{"formula": "Y8C3N", "sg": "R-3m, rhombohedral", "case": "(01-15) surface plane, outermost layer 2 Y, subsurface CN", "xc": "r²SCAN+rVV10", "work function φ [eV]": 2.9}
{"formula": "FeCoBe2", "sg": "I4/mmm, tetragonal", "case": "(1 1 1) surface plane", "xc": "r²SCAN", "work function φ [eV]": 4.5}
{"formula": "PdPtZn", "sg": "Pm, monoclinic", "case": "(1 0 0) surface plane, outermost layer half a layer of Pd, subsurface Zn and Pd", "xc": "r²SCAN", "work function φ [eV]": 4.7}
{"formula": "Sc3CF3", "sg": "R-3, rhombohedral", "case": "2D sheet, 2-layer", "xc": "r²SCAN+D3(BJ)", "work function φ [eV]": 3.2}
{"formula": "Re6OsIr", "sg": "P-3m1, trigonal", "case": "(0001) surface plane", "xc": "r²SCAN", "work function φ [eV]": 4.9}
{"formula": "RuSi2", "sg": "C2/m", "case": "(100) surface", "xc": "r²SCAN", "work function φ [eV]": 4.6}
{"formula": "ZrRuIrAl", "sg": "F-43m, cubic", "case": "(1 1 0) surface plane, 4.4 Å slab", "xc": "vdW-DF3-opt1", "work function φ [eV]": 4.4}
{"formula": "Pd6Cu2Ge", "sg": "C2/m, monoclinic", "case": "(1 0 0) surface plane, 8.0 Å slab", "xc": "HSE06", "work function φ [eV]": 4.6}
{"formula": "Fe8Co2Ga", "sg": "C2/m, monoclinic", "case": "(2 0 -1) surface plane", "xc": "r²SCAN", "work function φ [eV]": 4.6}
{"formula": "Sr3Cu2Ga4", "sg": "C2/m, monoclinic", "case": "(2 0 -1) surface plane, outermost layer Cu, subsurface Ga", "xc": "r²SCAN", "work function φ [eV]": 3.7}
{"formula": "Sc4PdPt2", "sg": "R-3m, rhombohedral", "case": "(01-12) surface plane, outermost layer Pd, subsurface 2 Sc", "xc": "r²SCAN", "work function φ [eV]": 3.4}
{"formula": "V4Rh", "sg": "C2/m, monoclinic", "case": "(4 2 -1) surface plane", "xc": "r²SCAN", "work function φ [eV]": 3.8}
{"formula": "TaNiP", "sg": "Pnma, orthorhombic", "case": "(0 0 1) surface plane, outermost layer Ta, subsurface P", "xc": "r²SCAN", "work function φ [eV]": 4.1}
{"formula": "Hf5CuSn3", "sg": "P63/mcm, hexagonal", "case": "(10-10) surface plane", "xc": "r²SCAN", "work function φ [eV]": 4.4}
{"formula": "Ta2Mo2C3", "sg": "C2/m, monoclinic", "case": "(0 0 1) surface plane, 15.6 Å slab", "xc": "r²SCAN+SOC", "work function φ [eV]": 3.9}
{"formula": "Ca2SnGe2", "sg": "P4/mbm, tetragonal", "case": "(3 0 1) surface plane", "xc": "r²SCAN", "work function φ [eV]": 3.5}
{"formula": "CrB-type YCo", "case": "(0 1 0) surface plane, outermost layer Y, subsurface Co", "xc": "r²SCAN", "work function φ [eV]": 3.1}
{"formula": "Y3Ge2Si2", "sg": "C2/m, monoclinic", "case": "(0 0 1) surface plane, 20.0 Å slab", "xc": "PBEsol", "work function φ [eV]": 3.1}
{"formula": "SrPdGe3", "sg": "I4mm, tetragonal", "case": "(0 0 1) surface plane, outermost layer Pd, subsurface 2 Ge", "xc": "r²SCAN", "work function φ [eV]": 4.5}
{"formula": "Cr2MoVN4", "sg": "P-6m2", "case": "(11-20) surface, 6.9 Å film", "xc": "r²SCAN", "remark": "doubtful", "work function φ [eV]": 4.3}
{"formula": "Fe4CoB3", "sg": "I4/mcm, tetragonal", "case": "(1 0 2) surface plane", "xc": "PBEsol", "work function φ [eV]": 4.9}
{"formula": "Y2Mn2B2C", "sg": "C2/m, monoclinic", "case": "(1 0 0) surface plane, outermost layer half a layer of Y, subsurface B", "xc": "r²SCAN", "work function φ [eV]": 3.4}
{"formula": "MnFeCo2", "sg": "P4/mmm, tetragonal", "case": "(1 1 1) surface plane", "xc": "r²SCAN", "work function φ [eV]": 4.7}
{"formula": "Mg2InN", "sg": "P63/mmc, hexagonal", "case": "(10-10) surface plane, outermost layer In (out of Mg2In), subsurface 2 Mg (out of Mg2In) and 2 N", "xc": "r²SCAN", "work function φ [eV]": 3.5}